Calculations on Na₂LiVO₄ in I4̄, tetragonal with r2SCAN meta-GGA yield a volume of the conventional unit cell (16 atoms) of 206.6 Å³.

With DFT (PBEsol), we obtain for SnSi₇ in P4̄m2, tetragonal a cell volume V of 172.8 Å³, a number of formula units Z of 1 and a volume per atom of 21.61 Å³.

Calculations on MoGeO4 in I41md with CHGNet 0.3.0 (machine-learned potential) yield a unit-cell volume of 264.5 Å³ and a number of atoms in the cell of 24.

With DFT (PBEsol), we obtain for CdZnTe2 in P3m1 a unit cell volume of 124.3 Å³, a number of formula units Z of 1 and a volume per atom of 31.08 Å³.

With DFT (PBEsol), we obtain for beta-SrSi2 in I41/amd a cell volume of 265.0 Å³ and a number of atoms in the cell of 12.

With MS0, we obtain for TaOF2 in P4/mmm a cell volume of 63.60 Å³ and a number of atoms in the cell of 4.

Calculations on SrGe₄Se₄S in Immm, orthorhombic with r2SCAN meta-GGA yield a unit cell volume (20 atoms) of 471.9 Å³.

Calculations on CsScSe₂ in P6₃/mmc, hexagonal with r2SCAN+rVV10 yield a unit cell volume (Z = 2) of 229.3 Å³.

Calculations on Be2HgZnSe4 in P3m1 with r2SCAN meta-GGA yield a unit cell volume of 170.9 Å³, a number of atoms in the cell of 8 and a volume per atom of 21.36 Å³.

With r2SCAN+rVV10, we obtain for RbAlS₂ in I4̄, tetragonal a unit cell volume (40 atoms) of 1012 Å³.

Calculations on TlCu₂Te₂ in I4/mmm, tetragonal with r2SCAN+rVV10 yield a cell volume V of 242.6 Å³ and a number of formula units Z of 2.

With SevenNet-0 (machine-learned potential), we obtain for IrPt₄Ni₃Si₄ in Pm, monoclinic a volume of the conventional unit cell of 159.0 Å³ and a number of atoms in the cell of 12.